When GeSi3C4 [Pmm2] is calculated with r²SCAN+rVV10, the unit cell volume is 90.78 Å³, the number of formula units Z is 1 and the volume per atom is 11.35 Å³.